We ran DFT (PBEsol) on CdAg (P$\bar{6}$m2) and found that its unit cell volume (2 atoms) is 36.46 Å³.
When Ba$_{13}$W$_{10}$O$_{39}$ (R$\bar{3}$m) is calculated with r2SCAN meta-GGA, the unit cell volume (hexagonal axes, Z = 3) is 2628 Å³.
We ran r²SCAN+rVV10 on Sn$_{2}$(PO$_{4}$)F (P2$_{1}$/c) and found that its unit cell volume (32 atoms) is 509.8 Å³.
When Sr3W2N6 (I4/mmm) is calculated with r2SCAN meta-GGA, the unit cell volume is 328.4 Å³ and the number of atoms in the cell is 22.
We ran r2SCAN meta-GGA on alpha-MgSO$_{4}$ and found that its unit cell volume is 264.7 Å³, its number of atoms in the cell is 24 and its volume per atom is 11.03 Å³.
When CaMgHf2P4 (P4/mmm) is calculated with DFT (PBE), the unit cell volume is 154.8 Å³ and the number of atoms in the cell is 8.
When Pt$_{2}$AuAg (C2/m) is calculated with EAM (force field), the unit cell volume is 124.6 Å³ and the number of atoms in the cell is 8.
We ran B3LYP on Sr2Hf3O8 (C2/m) and found that its unit cell volume is 404.6 Å³ and its number of formula units Z is 2.